Computed values

formula; space group; functional; result
MgCuAgAu; P4/nmm, tetragonal; r²SCAN; "dNN(Cu–Au) 2.67 Å; dNN(Mg–Cu) 2.74 Å; closest Ag–Ag contact distance 2.82 Å"
Tl₃Er₃ZrSe₈; R3̄m, rhombohedral; r2SCAN+rVV10; "dNN(Zr–Se) 2.73 Å; dNN(Er–Se) 2.81 Å; dNN(Tl–Se) 3.26 Å"
Y6PSe3S2; C2/m; r²SCAN; "dNN(Y–P) 2.72 Å; dNN(Y–S) 2.76 Å; dNN(Y–Se) 2.92 Å"
NH₄CuCl₃; P4̄m2, tetragonal; r²SCAN; "dNN(N–H) 1.03 Å; dNN(Cu–Cl) 2.37 Å; dNN(H–Cl) 2.37 Å"
Ti₂FeNiIr₂Al₂; P4̄m2, tetragonal; r²SCAN; "dNN(Ti–Fe) 2.58 Å; dNN(Ti–Ir) 2.58 Å; dNN(Ir–Al) 2.59 Å; dNN(Ni–Al) 2.59 Å"
Rb₂UF₆ (rubidium hexafluorouranate(IV)); Cmcm, orthorhombic; r2SCAN+U; "dNN(U–F) 2.20 Å; dNN(Rb–F) 2.88 Å"
Rb4NpF10; I4/m; r²SCAN; "dNN(Np–F) 2.12 Å; dNN(Rb–F) 2.63 Å"
Ca3As2; P-3m1; r2SCAN+rVV10; dNN(Ca–As) 2.87 Å
Ti3RuTe6; R-3; r²SCAN; "dNN(Ru–Te) 2.70 Å; dNN(Ti–Te) 2.78 Å"
Na3MgRu2O6; P-1; r²SCAN; "dNN(Ru–O) 2.01 Å; dNN(Mg–O) 2.03 Å; dNN(Na–O) 2.26 Å"
AlTaO4; I41md; r²SCAN; "dNN(Al–O) 1.88 Å; dNN(Ta–O) 1.92 Å"
AgGe₂TeSe₂; Cmc2₁, orthorhombic; r2SCAN+rVV10; "dNN(Ge–Se) 2.47 Å; dNN(Ag–Se) 2.64 Å; dNN(Ge–Te) 2.72 Å"
(NH4)2In2B2P4O16(OH)2; P-1; r²SCAN; "dNN(H–O) 0.97 Å; dNN(N–H) 1.03 Å; dNN(B–O) 1.45 Å; dNN(P–O) 1.51 Å; dNN(In–O) 2.12 Å"
Ca₆AuSb₂; P6̄2m, hexagonal; r2SCAN+rVV10; "dNN(Ca–Au) 3.06 Å; dNN(Ca–Sb) 3.17 Å"
RbLiPr2S4; Cmcm; r2SCAN+rVV10; "dNN(Li–S) 2.40 Å; dNN(Pr–S) 2.83 Å; dNN(Rb–S) 3.33 Å"
LaAgZn₂; Cmcm, orthorhombic; r²SCAN; "closest Zn–Zn contact distance 2.52 Å; dNN(Ag–Zn) 2.82 Å; dNN(La–Ag) 3.08 Å"
Li4MnPdO6; C2; r2SCAN+U; "dNN(Mn–O) 1.91 Å; dNN(Pd–O) 2.00 Å; dNN(Li–O) 2.03 Å"
bilayer manganite Ca₂LaMn₂O₇; -; r2SCAN+U; "dNN(Mn–O) 1.87 Å; dNN(Ca–O) 2.23 Å; dNN(La–O) 2.68 Å"
Sc₃Ag₂Zn₉; Immm, orthorhombic; r²SCAN; "closest Zn–Zn contact distance 2.39 Å; dNN(Ag–Zn) 2.59 Å; dNN(Sc–Zn) 2.92 Å"
C16H16Se2; P21/c; r2SCAN+rVV10; "dNN(C–H) 1.08 Å; closest C–C contact distance 1.38 Å; dNN(C–Se) 1.96 Å"
IrPtZn₆; Fmmm, orthorhombic; r²SCAN; "closest Zn–Zn contact distance 2.58 Å; dNN(Ir–Zn) 2.63 Å; dNN(Pt–Zn) 2.67 Å"
Na₅UTe₅; C2/m, monoclinic; r2SCAN+rVV10; "dNN(U–Te) 2.97 Å; dNN(Na–Te) 3.01 Å"
Sr₂EuSbO₆; R3̄, rhombohedral; r²SCAN; "dNN(Sb–O) 1.99 Å; dNN(Eu–O) 2.28 Å; dNN(Sr–O) 2.52 Å"
ordered Ni₂Ge₀.₅Si₀.₅; Pnma, orthorhombic; r²SCAN; "dNN(Ni–Si) 2.25 Å; dNN(Ni–Ge) 2.27 Å"
Mg2SeS; I-42d; r²SCAN; "dNN(Mg–S) 2.46 Å; dNN(Mg–Se) 2.57 Å"
C₆H₁₂F₆N₂OSi; P2₁, monoclinic; r2SCAN+rVV10; "dNN(H–O) 0.97 Å; dNN(N–H) 1.03 Å; dNN(H–C) 1.08 Å; closest C–C contact distance 1.38 Å; dNN(Si–F) 1.68 Å; dNN(H–F) 1.70 Å"
K₄Ce₃MnSe₈; R3̄m, rhombohedral; r2SCAN+rVV10; "dNN(Mn–Se) 2.84 Å; dNN(Ce–Se) 2.93 Å; dNN(K–Se) 3.26 Å"
TiIr₅; Cmmm, orthorhombic; r²SCAN; "closest Ir–Ir contact distance 2.71 Å; dNN(Ti–Ir) 2.71 Å"
Mg6Rh5Ag; Cmmm; r²SCAN; "dNN(Mg–Rh) 2.64 Å; dNN(Mg–Ag) 2.74 Å"
NbP2S8; P-4n2; r²SCAN; "dNN(P–S) 1.98 Å; closest S–S contact distance 2.01 Å; dNN(Nb–S) 2.50 Å"
Nb2MoRh; P4/mmm; r²SCAN; "dNN(Nb–Mo) 2.75 Å; dNN(Nb–Rh) 2.79 Å"
Mn₂Pd₂Au; C2/m, monoclinic; r²SCAN; "dNN(Mn–Pd) 2.71 Å; dNN(Mn–Au) 2.74 Å"